First-principles data

compound	space group	functional	volume-normalised absorption cross-section of a small spherical particle in water over 400–700 nm [μm²/μm³]	volume-normalised absorption cross-section of a small spherical particle in water over 700–1350 nm [μm²/μm³]
Y5IrZn4	P4/mmm	DFT-r2SCAN	18	7.5